Computed values

According to r2SCAN, Ga$_2$Al$_2$B$_2$As$_5$P (C2, No. 5) has a unit-cell volume of 460.4 Å³ and a number of formula units Z of 2.